DFT results

With r2SCAN, we obtain for La3Au2 (space group P4/mbm) a real part of the dielectric function at 633 nm of -12 and an optical dielectric constant (imaginary part, 633 nm) of 15.
With r2SCAN, we obtain for Nb2Ru5Si (space group Pbam) a real part of the dielectric function at 633 nm of 19 and an optical dielectric constant (imaginary part, 633 nm) of 28.
Calculations on perovskite CaPdH3 with r2SCAN yield a real part of the dielectric function at 633 nm of -2.5 and an optical dielectric constant (imaginary part, 633 nm) of 1.4.
Calculations on Sr2AuIn3 (space group Fmmm) with r2SCAN yield a real part of the dielectric function at 633 nm of -9.1 and an optical dielectric constant (imaginary part, 633 nm) of 17.
Calculations on Y3PdGa3 (space group C2/m) with r2SCAN yield a real part of the dielectric function at 633 nm of -2.8 and an optical dielectric constant (imaginary part, 633 nm) of 13.
With r2SCAN, we obtain for ordered SrSn0.5Ge0.5 (space group Amm2) a real part of the dielectric function at 633 nm of 17 and an optical dielectric constant (imaginary part, 633 nm) of 11.
Calculations on Hf2MoAl (space group Fm-3m) with r2SCAN yield a real part of the dielectric function at 633 nm of 2.8 and an optical dielectric constant (imaginary part, 633 nm) of 19.
Calculations on Sc3Zn2Al (space group Cmmm) with r2SCAN yield a real part of the dielectric function at 633 nm of -0.12 and an optical dielectric constant (imaginary part, 633 nm) of 23.
With r2SCAN, we obtain for Sc6GeP2Se3 (space group C2/m) a real part of the dielectric function at 633 nm of 5.9 and an optical dielectric constant (imaginary part, 633 nm) of 10.
With r2SCAN, we obtain for La4Pd2Au5 (space group P2/m) a real part of the dielectric function at 633 nm of -3.0 and an optical dielectric constant (imaginary part, 633 nm) of 12.
With r2SCAN, we obtain for Ti5Si (space group P-62m) a real part of the dielectric function at 633 nm of 0.21 and an optical dielectric constant (imaginary part, 633 nm) of 25.
With r2SCAN, we obtain for LaZr4N6 (space group Cmcm) a real part of the dielectric function at 633 nm of 5.8 and an optical dielectric constant (imaginary part, 633 nm) of 0.93.
With r2SCAN, we obtain for Y2PtZn (space group Amm2) a real part of the dielectric function at 633 nm of -8.8 and an optical dielectric constant (imaginary part, 633 nm) of 13.
With r2SCAN, we obtain for ZrPdSn (space group Pnma) a real part of the dielectric function at 633 nm of 3.7 and an optical dielectric constant (imaginary part, 633 nm) of 19.
Calculations on Sr2Ag4Zn3Ga (space group P-4m2) with r2SCAN yield a real part of the dielectric function at 633 nm of -19 and an optical dielectric constant (imaginary part, 633 nm) of 12.
Calculations on La2Pt2Ag (space group P4/mbm) with r2SCAN yield a real part of the dielectric function at 633 nm of -1.3 and an optical dielectric constant (imaginary part, 633 nm) of 11.